Simulation summary

* monoclinic Li₂HfS₂Se [C2/m, no. 12]: PET-OMAD-S (machine-learned potential) cell volume V 485.9 Å³, number of atoms in the cell 24, volume per atom 20.25 Å³
* orthorhombic MnPO₄ [Cmcm, no. 63]: MACE-MPA-0 (machine-learned potential) cell volume V (24 atoms) 278.8 Å³
* monoclinic YHTeSe [Pm, no. 6]: HSE06+D3 cell volume V 221.0 Å³, number of atoms in the cell 8
* triclinic ordered Rb₂Al₀.₅InGa₀.₅As₂O [P1, no. 1]: GGA-PBEsol cell volume V 357.0 Å³, number of atoms in the cell 14
* tetragonal Zr₃Rh₂Cu [P4/mmm, no. 123]: OFR2 cell volume V (6 atoms) 103.4 Å³, volume per atom 17.24 Å³
* trigonal SnGeSe₃ [P3̄1m, no. 162]: r2SCAN+rVV10 cell volume V 259.7 Å³, number of atoms in the cell 10
* bcc Fe: LDA cell volume V 20.80 Å³, number of atoms in the cell 2, volume per atom 10.40 Å³
* LiUI4Br2 [C2/m]: r2SCAN+rVV10 cell volume V 601.8 Å³, number of atoms in the cell 16, volume per atom 37.61 Å³
* Ga4PAs2Sb [I-4]: GFN1-xTB (tight binding) cell volume V 395.9 Å³, number of formula units Z 2
* monoclinic Ca₃IrO₆ [P2₁/c, no. 14]: r²SCAN cell volume V 255.4 Å³, number of atoms in the cell 20
* triclinic NiSb₇As₂₄Te₄₈ [P1, no. 1]: r2SCAN+rVV10 cell volume V (Z = 1) 2468 Å³, volume per atom 30.85 Å³
* PdGaAl4 [I41/amd]: r²SCAN cell volume V (Z = 4) 421.2 Å³
* trigonal YSc₂Al₃N₆ [P3̄m1, no. 164]: r²SCAN cell volume V (12 atoms) 124.0 Å³
* monoclinic SrHf₂O₅ [P2₁/c, no. 14]: r²SCAN cell volume V 371.5 Å³, number of atoms in the cell 32
* orthorhombic ordered Mg₀.₇₅Cd₀.₂₅S [Cmmm, no. 65]: PET-OMat-S (machine-learned potential) cell volume V (16 atoms) 298.9 Å³
* Hf2ZrNi4As4 [I-42m]: MACE-MPA-0 (machine-learned potential) cell volume V (Z = 2) 378.6 Å³
* rhombohedral Ba₄ZrTi₃(BO₃)₈ [R3̄c, no. 167]: r2SCAN+rVV10 cell volume V (hexagonal axes) 2914 Å³, number of formula units Z 6
* monoclinic CsTlIn₂Cl₄ [P2/m, no. 10]: vdW-DF2 cell volume V (8 atoms) 304.0 Å³
* rhombohedral ZnBr₂ [R3̄m, no. 166]: LDA cell volume V (hexagonal axes) 211.5 Å³, number of formula units Z 3
* orthorhombic Fr₂CuAgTiS₄ [C222, no. 21]: HSE06 cell volume V 503.6 Å³, number of formula units Z 2
* H2TaNbO6 [R3]: HSE06 cell volume V (hexagonal axes) 267.1 Å³, number of atoms in the cell 30
* cubic TiPt₂Zn [Fm3̄m, no. 225]: r²SCAN cell volume V (16 atoms) 239.2 Å³
* orthorhombic LaNiAl₂ [Cmcm, no. 63]: LDA cell volume V 300.5 Å³, number of formula units Z 4
* CaTi5O11 [Pnma]: r²SCAN cell volume V (Z = 4) 807.2 Å³